- rhombohedral intermetallic Sr2Pd3Ag (R-3m): DFT-r2SCAN ρ × λ (worst axis) 20.9 ×10⁻¹⁶ Ω m²
- tetragonal intermetallic Sr2RhPt3Bi4 (P-4m2): r²SCAN+rVV10 ρ × λ (worst axis) 56.4 ×10⁻¹⁶ Ω m²
- trigonal calcium yttrium nickel arsenide CaYNi2As2 (P-3m1): DFT-r2SCAN ρ × λ (worst axis) 807 ×10⁻¹⁶ Ω m²
- triclinic intermetallic ScMg2In3 (P-1): DFT-r2SCAN ρ × λ (worst axis) 21.8 ×10⁻¹⁶ Ω m²
- orthorhombic yttrium nickel selenide Y3NiSe2 (Immm): DFT-r2SCAN ρ × λ (worst axis) 113 ×10⁻¹⁶ Ω m²
- monoclinic intermetallic InGa8Al2 (C2/m): DFT-r2SCAN ρ × λ (worst axis) 12.5 ×10⁻¹⁶ Ω m²
- orthorhombic intermetallic TaNb6Ir (Cmmm): DFT-r2SCAN ρ × λ (worst axis) 10.9 ×10⁻¹⁶ Ω m²
- monoclinic intermetallic BaSr3Mg (C2/m): DFT-r2SCAN ρ × λ (worst axis) 62.1 ×10⁻¹⁶ Ω m², current spin polarization -6 %
- orthorhombic intermetallic MgAgGa (Pmma): DFT-r2SCAN ρ × λ (worst axis) 13.8 ×10⁻¹⁶ Ω m²
- EuCoOS (P63mc): DFT-r2SCAN ρ × λ (worst axis) 162 ×10⁻¹⁶ Ω m², current spin polarization 100 %
- MgFe4Al8 (I4/mmm): DFT-r2SCAN ρ × λ (worst axis) 22.9 ×10⁻¹⁶ Ω m², current spin polarization 13 %
- monoclinic scandium zirconium selenide Sc2ZrSe4 (C2/m): DFT-r2SCAN ρ × λ (worst axis) 120 ×10⁻¹⁶ Ω m²
- orthorhombic intermetallic WMnCoIr (Pmmm): DFT-r2SCAN ρ × λ (worst axis) 13.0 ×10⁻¹⁶ Ω m², current spin polarization -10 %
- tetragonal hafnium zirconium titanium nitride HfZr2TiN (P4/mmm): DFT-r2SCAN ρ × λ (worst axis) 19.4 ×10⁻¹⁶ Ω m²
- monoclinic Fe2PSe3 (Pm): DFT-r2SCAN ρ × λ (worst axis) 263 ×10⁻¹⁶ Ω m²
- rhombohedral La8As4PS3 (R-3m): r²SCAN+rVV10 ρ × λ (worst axis) 23.3 ×10⁻¹⁶ Ω m²